First-principles data

Task: estimate the r²SCAN+rVV10 result for Mg2Cu (Pnma).
Answer: net magnetic moment μ 0.00 μB per atom

Task: estimate the HSE06+D3 result for CsLiO (Pnma).
Answer: V/N 18.0 Å3/atom